Computed values

Calculations on infinite-layer CuSrO$_{2}$ (#123) ((100) biaxial strain, ε = -3.6%) with PBEsol+DMFT yield an electronic heat capacity coefficient γ of 2.956 mJ/(mol K²).
With PBEsol+DMFT, we obtain for Pt$_{2}$Cu$_{2}$Ti (#139) an electronic heat capacity coefficient γ of 8.015 mJ/(mol K²).
Calculations on NiZr$_{3}$O (#63) ((010) biaxial strain, ε = +1.5%) with PBEsol+DMFT yield an electronic heat capacity coefficient γ of 9.120 mJ/(mol K²).
Calculations on Ag$_{6}$NbTa$_{2}$ (#166) with PBEsol+DMFT yield an electronic heat capacity coefficient γ of 6.147 mJ/(mol K²).
With PBEsol+DMFT, we obtain for Nb$_{2}$WTaSi$_{4}$As$_{4}$ (#107) an electronic heat capacity coefficient γ of 8.58 mJ/(mol K²).
With PBEsol+DMFT, we obtain for orthorhombic CrB (+3% [001]/[010] shear strain) an electronic heat capacity coefficient γ of 4.070 mJ/(mol K²).
With PBEsol+DMFT, we obtain for Zr2Ir2FeNiAl2 (P-4m2) an electronic heat capacity coefficient γ of 15.592 mJ/(mol K²).
With PBEsol+DMFT, we obtain for Au$_{3}$RhV$_{4}$ (#139) (with the lattice vectors of Ta$_{4}$RhAu$_{3}$) an electronic heat capacity coefficient γ of 60.440 mJ/(mol K²).
Calculations on GaCu$_{3}$Ti$_{2}$ (#166) (with the lattice vectors of Sc$_{2}$Cu$_{3}$Ga) with PBEsol+DMFT yield an electronic heat capacity coefficient γ of 73.86 mJ/(mol K²).
Calculations on AlMn (#123) (at a pressure of 10 GPa) with PBEsol+DMFT yield an electronic heat capacity coefficient γ of 38.32 mJ/(mol K²).
With PBEsol+DMFT, we obtain for MoV$_{6}$Ge (#200) an electronic heat capacity coefficient γ of 15.864 mJ/(mol K²).
With PBEsol+DMFT, we obtain for a (110) surface slab of Ni$_{2}$W (roughly 11 Å in thickness, corresponding to a {111} face of the cubic parent) an electronic heat capacity coefficient γ of 5.781 mJ/(mol K²).